## C40 CrSi$_2$, +4.5% strain along [11$\bar{2}$0], no Poisson relaxation
HSE results
lowest optical-branch frequency at the BZ center (negative for an imaginary mode): 207.7 cm-1